DFT results

[r²SCAN] tetragonal CaFeBN (#129): E_above_hull = 95 meV/atom, E_coh per atom = 5.19 eV atom⁻¹, density of states at the Fermi level = 0.29 per eV per atom, bare electronic specific heat coefficient γ = 2.72 mJ/(mol K²), density = 4.14 g cm⁻³
[r2SCAN+rVV10] monoclinic palladium uranium sulfide PdUS4 (#10): E_above_hull = 149 meV/atom, E_coh per atom = 4.73 eV atom⁻¹, density of states at the Fermi level = 0.45 per eV per atom, bare electronic specific heat coefficient γ = 6.30 mJ/(mol K²), density = 6.00 g cm⁻³